DFT results

Crystal  Symmetry  System  Theory  Result
BaInGe (112̄0)  P3m1  9.1 Å film  hybrid DFT (HSE06)  DOS within ~0.2 eV of EF 0.408 states/eV per atom
YGe (001)  I4₁/amd  10.6 Å film  hybrid DFT (HSE06)  DOS within ~0.2 eV of EF 0.604 states/eV per atom
GaB₃As₂BiSb  Cm  -  hybrid DFT (HSE06)  DOS within ~0.2 eV of EF 0.021 states/eV per atom
AgCu5  P4/mmm  -0.75% uniaxial strain along [110]  DFT (LDA)  DOS within ~0.2 eV of EF 0.286 states/eV per atom
NbW4Mo2  Fmm2  (100) surface, 7.9 Å film  hybrid DFT (HSE06)  DOS within ~0.2 eV of EF 0.636 states/eV per atom
Pt₂In₃ (0001)  P3̄m1  16.6 Å film  v2-sregTM  DOS within ~0.2 eV of EF 0.256 states/eV per atom
Cd3Zn2Al  Cmmm  -  DFT (LDA)  DOS within ~0.2 eV of EF 0.300 states/eV per atom
AuInTe₄  C2/m  -  v2-sregTM  DOS within ~0.2 eV of EF 0.503 states/eV per atom
YMoPb  P4/nmm  on the lattice of YMoGe  hybrid DFT (HSE06)  DOS within ~0.2 eV of EF 0.620 states/eV per atom
ScRuCo2C  P4/mmm  +2% biaxial strain in the (001) plane  WC  DOS within ~0.2 eV of EF 0.428 states/eV per atom; spin polarisation near the Fermi level -48.40 %; maximum site-projected spin moment 0.574 μB
Sn₄SiGe₅  Imm2  -3% biaxial strain in the (010) plane, other dimensions held  DFT (r2SCAN)  DOS within ~0.2 eV of EF 0.055 states/eV per atom; energy relative to the unstrained structure 22.95 meV atom⁻¹; avg. in-plane stress (+ = tension) -4.786 GPa
InBSb₂  P4̄m2  -  HLE17  DOS within ~0.2 eV of EF 0.058 states/eV per atom